When AuInS2 (P21, #4) is calculated with r2SCAN+rVV10 shifted to the HSE06 gap, the index of refraction along a at a wavelength of 589 nm is 2.67, the refractive index at 589 nm normal to the ab plane is 2.82 and the n_b(589 nm) is 2.89.